Sc6Pd5Ga in Cmmm, #65 / r2SCAN / Sc 3d PDOS at EF (states/eV/Sc atom): 0.68 / Pd 4d PDOS at EF (states/eV/Pd atom): 0.21 / Ga 4s PDOS at EF (states/eV/Ga atom): 0.035 / Ga 4p PDOS at EF (states/eV/Ga atom): 0.59
Fr5PdO2Se in P4/mmm, #123 / r2SCAN+rVV10 / Pd 4d PDOS at EF (states/eV/Pd atom): 1.66 / O 2p PDOS at EF (states/eV/O atom): 0.83 / Se 4p PDOS at EF (states/eV/Se atom): 0.002
Rh4Pt4Sb in I4/mmm / r2SCAN / Rh 4d PDOS at EF (states/eV/Rh atom): 1.33 / Pt 5d PDOS at EF (states/eV/Pt atom): 0.66 / Sb 5s PDOS at EF (states/eV/Sb atom): 0.092 / Sb 5p PDOS at EF (states/eV/Sb atom): 0.12
Pd5BiTe in P4/mmm / r2SCAN / Pd 4d PDOS at EF (states/eV/Pd atom): 0.45 / Bi 6s PDOS at EF (states/eV/Bi atom): 0.19 / Bi 6p PDOS at EF (states/eV/Bi atom): 0.73 / Te 5s PDOS at EF (states/eV/Te atom): 0.19 / Te 5p PDOS at EF (states/eV/Te atom): 0.51